Task: estimate the r2SCAN result for C on O's site next to Mg on Hf's site in monoclinic HfO2 [P21/c] (remark: the host may rearrange around C_O–Mg_Hf(+4); C_O–Mg_Hf(+4) may not be converged).
Answer: charge-state transition level (2+/4+) referenced to the VBM 1.56 eV

Task: estimate the PBEsol result for Fe$_3$PtPdNi$_7$ [#25].
Answer: magnetic moment 1.19 μ_B/atom

Task: estimate the r2SCAN result for YV$_6$Sn$_2$Ge$_4$ [#191].
Answer: reflectance at a wavelength of 450 nm 43 %, reflectance at a wavelength of 550 nm 49 %, reflectance at a wavelength of 633 nm 53 % and reflectance at a wavelength of 650 nm 54 %

Q: What does r2SCAN give for Ti$_6$MoPd [#139]?
A: The elastic stiffness constant C$_{11}$ is 196 GPa, the elastic stiffness constant C$_{12}$ is 117 GPa, the elastic stiffness constant C$_{13}$ is 106 GPa, the elastic stiffness constant C$_{33}$ is 155 GPa, the elastic stiffness constant C$_{44}$ is 54.0 GPa and the elastic stiffness constant C$_{66}$ is 74.1 GPa.

Q: What does r2SCAN with HSE06 band edges give for O-site N in ordered Hf$_{0.5}$Zr$_{0.5}$O$_2$ [#65] (Wyckoff position 4g (0.3, 0, 0), chemical potential limit giving the lowest defect formation energy)?
A: The defect formation energy of the +2 charge state for E$_F$ at the valence band edge is -0.27 eV, the defect formation energy of the 0 charge state for E$_F$ at the valence band edge is 2.17 eV and the defect formation energy of the -1 charge state for E$_F$ at the valence band edge is 3.96 eV.

Q: What does r2SCAN+rVV10 with HSE06 band edges give for Sn(100) on LaGaO$_3$(120)?
A: The n-type barrier height is 1.60 eV.

Q: What does LDA give for Pt4Au3 [R3]?
A: The N(E) within ~0.2 eV of E$_F$ is 0.923 states/eV per atom.

Q: What does rev-vdW-DF2 give for In2AlPAs2 [Imm2] (remark: doubtful: it includes the strain energy of another functional's geometry)?
A: The enthalpy of formation is -0.30 eV atom⁻¹.